{"formula": "NbOBr2", "sg": "C2", "xc": "r2SCAN and r2SCAN+rVV10", "index of refraction (polarization at polar angle 75° from z, azimuth 0° from x)": 2.045, "refractive index nb (E ∥ b)": 2.303, "refractive index nc (E ∥ c)": 2.607}
{"formula": "tetragonal Be1 Cu2 Se4 Si1", "sg": "I-42m, no. 121", "xc": "DFT (r2SCAN)", "n (E ⊥ c)": 2.762, "refractive index nc (E ∥ c)": 2.907}
{"formula": "SmZrF7", "sg": "P21", "xc": "DFT (r2SCAN)", "index of refraction (polarization at polar angle 77° from z, azimuth 0° from x)": 1.486, "refractive index nb (E ∥ b)": 1.490, "refractive index nc (E ∥ c)": 1.497}
{"formula": "rhombohedral B1 Br2 O3 Rb1 Zn2", "sg": "R32, no. 155", "xc": "DFT (r2SCAN)", "n (E ⊥ c)": 1.584, "refractive index nc (E ∥ c)": 1.619}
{"formula": "tetragonal Ba1 F8 Mg2 Sr1", "sg": "I-4, no. 82", "xc": "DFT (r2SCAN)", "n (E ⊥ c)": 1.439, "refractive index nc (E ∥ c)": 1.447}
{"formula": "tetragonal Ag1 Al3 As2 Te2", "sg": "P-4m2, no. 115", "xc": "r2SCAN and r2SCAN+rVV10", "n (E ⊥ c)": 2.805, "refractive index nc (E ∥ c)": 2.877}
{"formula": "orthorhombic Ga2 O4 Sn1", "sg": "Ama2, no. 40", "xc": "DFT (r2SCAN)", "refractive index for light polarized along the a axis": 1.987, "refractive index nb (E ∥ b)": 1.938, "refractive index nc (E ∥ c)": 2.019}
{"formula": "MgCd2O3", "sg": "Cc", "xc": "DFT (r2SCAN)", "index of refraction (polarization at polar angle 29° from z, azimuth 0° from x)": 2.105, "refractive index nb (E ∥ b)": 2.111, "index of refraction (polarization at polar angle 61° from z, azimuth 180° from x)": 2.120}
{"formula": "tetragonal Ag1 Tb1 Te2", "sg": "P-421m, no. 113", "xc": "DFT (r2SCAN)", "n (E ⊥ c)": 3.199, "refractive index nc (E ∥ c)": 3.065}
{"formula": "ZnIn2Te2Se2", "sg": "P1", "xc": "r2SCAN and r2SCAN+rVV10", "index of refraction (polarization at polar angle 46° from z, azimuth 108° from x)": 2.768, "index of refraction (polarization at polar angle 78° from z, azimuth 7° from x)": 2.779, "index of refraction (polarization at polar angle 46° from z, azimuth −95° from x)": 2.881}
{"formula": "MgGe(SO4)3", "sg": "R3c", "xc": "DFT (r2SCAN)", "n (E ⊥ c)": 1.581, "refractive index nc (E ∥ c)": 1.588}